Simulation summary

Within PBE, CrHfTaO6 (space group P312) is found to have a volume of the unit cell (Z = 1) of 103.6 Å³.
Within r²SCANh, triclinic MgCdZn$_2$Si$_3$As$_6$S (space group P1) is found to have a volume of the conventional unit cell (14 atoms) of 313.0 Å³.
Within r²SCAN+U, Tl2Ni3F8 (space group R-3m) is found to have a unit cell volume (hexagonal axes, Z = 3) of 631.8 Å³ and a volume per atom of 16.20 Å³.
Within r2SCAN, tetragonal Mn$_2$FeIr (space group I4/mmm) is found to have a volume of the conventional unit cell of 105.6 Å³ and a number of formula units Z of 2.
Within r2SCAN, PbGe₂SSeTe (space group I4mm, #107) is found to have a volume of the unit cell of 313.6 Å³ and a number of formula units Z of 2.
Within r2SCAN, orthorhombic Sc$_2$Hf$_2$Ru$_7$As$_6$ (space group Fmmm) is found to have a unit cell volume of 1064 Å³ and a number of formula units Z of 4.
triclinic NiIn$_5$V$_6$O$_{24}$ (space group P$\bar{1}$) was studied in r²SCAN+U, where its unit cell volume (36 atoms) equals 473.0 Å³ and its volume per atom equals 13.14 Å³.
monoclinic In$_7$AlP$_6$As$_2$ (space group Pm) was studied in MACE-MPA-0+D3(BJ) (machine-learned potential), where its unit-cell volume equals 412.1 Å³ and its number of atoms in the cell equals 16.
Within HSE06, Mo3O8 (space group Cmmm) is found to have a unit cell volume (Z = 2) of 288.2 Å³ and a volume per atom of 13.10 Å³.
triclinic FeVO$_4$·H$_2$O (space group P$\bar{1}$) was studied in r²SCAN+U, where its unit cell volume equals 191.2 Å³ and its number of atoms in the cell equals 18.
Ti3Pt2PdIn2Al (space group Amm2) was studied in SevenNet-l3i5 (machine-learned potential), where its conventional cell volume equals 311.2 Å³ and its number of atoms in the cell equals 18.
rhombohedral barium metastannate (space group R$\bar{3}$) was studied in AM05, where its cell volume (hexagonal axes) equals 494.3 Å³ and its number of formula units Z equals 6.
BaZn2Ge2 (space group I4/mmm) was studied in PET-OMat-S (machine-learned potential), where its volume of the conventional unit cell equals 224.4 Å³ and its number of formula units Z equals 2.
Within vdW-DF3-opt2, orthorhombic LaThTe$_6$ (space group Amm2) is found to have a unit cell volume (Z = 2) of 505.8 Å³.
Within r2SCAN, monoclinic RbSc$_{21}$Se$_{30}$ (space group C2/m) is found to have a unit cell volume of 2710 Å³ and a number of formula units Z of 2.
Within r²SCAN+D4, cubic Laves phase lanthanum dialuminide is found to have a cell volume (Z = 8) of 532.6 Å³.
tetragonal Ti$_4$NiCu (space group P4/mmm) was studied in MACE-MPA-0 (machine-learned potential), where its unit cell volume (Z = 1) equals 90.44 Å³.
Within PBEsol, tetragonal HfZrGe$_2$O$_8$ (space group P$\bar{4}$2m) is found to have a cell volume V of 125.6 Å³, a number of formula units Z of 1 and a volume per atom of 10.47 Å³.
Within r2SCAN, LaNiPdP2 (space group P4/nmm) is found to have a unit cell volume of 166.0 Å³ and a number of formula units Z of 2.
Within PBEsol, L12 NbZn3 (space group Pm-3m) is found to have a cell volume V of 58.45 Å³, a number of formula units Z of 1 and a volume per atom of 14.61 Å³.
Within MACE-MPA-0 (machine-learned potential), Ta6FeBi2 (space group P-62m) is found to have a unit cell volume (Z = 1) of 167.3 Å³.
Within r²SCAN+rVV10, triclinic C$_{36}$H$_{16}$F$_{10}$O$_2$ (space group P$\bar{1}$) is found to have a volume of the unit cell (64 atoms) of 631.7 Å³.
Within r2SCAN, Sr2Si3 (space group Cmcm) is found to have a conventional cell volume of 492.2 Å³ and a number of atoms in the cell of 20.
cubic PdTl$_2$Br$_6$ (space group Fm$\bar{3}$m) was studied in LDA, where its unit cell volume (Z = 4) equals 963.5 Å³.
orthorhombic ScRuSn$_2$ (space group Cmcm) was studied in r2SCAN, where its volume of the conventional unit cell (160 atoms) equals 3803 Å³.
cubic LuAuSn (space group F$\bar{4}$3m) was studied in r2SCAN, where its unit-cell volume (12 atoms) equals 288.8 Å³ and its volume per atom equals 24.07 Å³.
Within r²SCAN+D4, trigonal Zr$_2$Te$_3$ (space group P3m1) is found to have a volume of the unit cell (5 atoms) of 139.4 Å³.
Within PBEsol, hexagonal NbZrN$_2$ (space group P$\bar{6}$m2) is found to have a cell volume of 43.94 Å³ and a number of formula units Z of 1.
monoclinic disilver carbonate was studied in PBE, where its volume of the unit cell (Z = 2) equals 163.7 Å³.
Within PBEsol, orthorhombic BeZnS$_2$ (space group Pmc2$_1$) is found to have a unit cell volume (Z = 2) of 132.3 Å³.
orthorhombic In$_4$N$_3$Sb (space group Pmm2) was studied in r2SCAN, where its unit cell volume (8 atoms) equals 152.8 Å³.
Within r2SCAN, hexagonal BAl$_2$N$_3$ (space group P6$_3$mc) is found to have a volume of the unit cell of 107.7 Å³, a number of atoms in the cell of 12 and a volume per atom of 8.977 Å³.